Computed values

Within r²SCAN, Ba2Pd6InSb (R-3m) is found to have a resistivity times mean free path along worst axis of 143 ×10⁻¹⁶ Ω m².

Hf2TiN2 (C2/m) was studied in r²SCAN, where its resistivity times mean free path along worst axis equals 27.9 ×10⁻¹⁶ Ω m².

SrCa3Mg3 (Cmmm) was studied in r²SCAN, where its resistivity times mean free path along worst axis equals 19.4 ×10⁻¹⁶ Ω m².

Within r²SCAN, ScHfCuZn (P4mm) is found to have a resistivity times mean free path along worst axis of 16.9 ×10⁻¹⁶ Ω m².

Within r²SCAN, Na2MnScS4 (P2/m) is found to have a resistivity times mean free path along worst axis of 193 ×10⁻¹⁶ Ω m² and a spin polarisation of current of 100 %.

Within r²SCAN, Ho2Cr2C3 (C2/m) is found to have a resistivity times mean free path along worst axis of 53.2 ×10⁻¹⁶ Ω m².

Within r²SCAN, LaNiIrSnP (P4/nmm) is found to have a resistivity times mean free path along worst axis of 27.7 ×10⁻¹⁶ Ω m².

Within r²SCAN, Na3AuGe4 (Pmmn) is found to have a resistivity times mean free path along worst axis of 410 ×10⁻¹⁶ Ω m².